Computed values

Calculations on valence-band holes in SSeSnSr (Pmm2) with r²SCAN with spin–orbit coupling (remark: The undoped crystal's own electrons and holes change the coefficient by 10 μV/K or more up to 10¹⁸ per cm³ at 600 K and up to 10¹⁹ at 900 K, and the second set's often at heavier doping and lower temperature too. Those values hang on the gap, and on giving electrons and holes the same relaxation time. r2SCAN usually makes a gap too narrow. HSE06 gives these bands a gap of 0.47 eV) yield a Seebeck coefficient at 600 K and a carrier concentration of 1e+18 cm⁻³ of 326 μV/K, a Seebeck coefficient at 600 K and a carrier concentration of 1e+19 cm⁻³ of 249 μV/K and a Seebeck coefficient at 600 K and a carrier concentration of 1e+20 cm⁻³ of 117 μV/K.
With r2SCAN, we obtain for LiNbO2 (R3m) a maximum phonon wavenumber of 729 1/cm, a maximum longitudinal phonon frequency at the Gamma point of 729 1/cm, a first moment of the normalized phonon density of states of 390 1/cm, a Debye characteristic temperature from the first moment of the phonon spectrum of 748 K, a widest gap in the phonon density of states of 6 1/cm and a zero-point vibrational energy of 72.5 meV/atom.
With r²SCAN with HSE06 band edges, we obtain for Al on Ge's site in SrGeTeO6 (P312) (remark: further charges may be stable) a ZPL of the conduction-band-to-defect transition (initial charge state 0) of 3.23 eV, a lattice relaxation energy for electron capture by the 0 charge state of 1.67 eV, an average phonon energy for electron capture in charge state 0 of 67 meV, a lower bound to the Huang-Rhys S factor for electron capture at a centre in charge state 0 of 24.9, a classical activation energy for non-radiative electron capture by a centre of charge 0 of 0.37 eV and a luminescence band maximum for radiative capture of an electron by the defect with charge 0 of 1.57 eV.
With r2SCAN, we obtain for Cu₂Sb₂Sr (P4/nmm) an average interband ε2 from 800 to 2500 nm of 12.2, a spectrally averaged (700–1350 nm) volume-normalised absorption of a small nanosphere in water of 9.9 μm² per μm³ and a spectrally averaged (400–700 nm) volume-normalised absorption of a small nanosphere in water of 11.7 μm² per μm³.
With r²SCAN+rVV10 with HSE06 band edges, we obtain for CoAl(110) on a zinc blende-type SiC(110) substrate a Schottky barrier to the conduction band of 0.58 eV.
With PBEsol, we obtain for dihafnium silicide (I4/mcm) (uniaxial [110] strain of +1%) a computed band gap of 0.00 eV.
Calculations on Ba8RhAs3Cl4 (R-3m) with r²SCAN+rVV10 yield a Ba–Rh nearest-neighbor distance of 3.11 Å, a Ba–As nearest-neighbor distance of 3.20 Å and a Ba–Cl nearest-neighbor distance of 3.35 Å.
Calculations on Ag₅AlMg₂ (Pbam) with r2SCAN yield a computed band gap of 0.00 eV.